Calculated properties

[WC] diamond cubic Si (Fd-3m): cell volume = 163.1 Å³, number of atoms in the cell = 8
[GFN1-xTB (tight binding)] hexagonal MoSe4Ti (P-6m2) (remark: doubtful: it relaxed to a cell whose proportions differ from the given one's by over 8%): cell volume = 119.0 Å³, number of atoms in the cell = 6, volume per atom = 19.83 Å³